Formula, Symmetry, Functional, Result
In3Cu2PdSc3, No. 189, r2SCAN, unscreened intraband plasma energy 3.27 eV; smallest principal value of unscreened ħω_p 2.03 eV; lowest bulk plasmon energy 11.98 eV; quasi-static Q_LSPR (−ε1/ε2) at 633 nm 0.06; solar absorptance of an opaque sample 45 %; light transmittance τv of a 10 nm layer 26 %
InAg5Ba, No. 119, r2SCAN, unscreened intraband plasma energy 4.19 eV; quasi-static Q_LSPR (−ε1/ε2) at 633 nm 1.1; solar absorptance of an opaque sample 31 %; light transmittance τv of a 10 nm layer 35 %; width of the hyperbolic frequency range 0.00 eV; mean imaginary dielectric constant ε₂ due to interband transitions at wavelengths of 800 to 2500 nm 47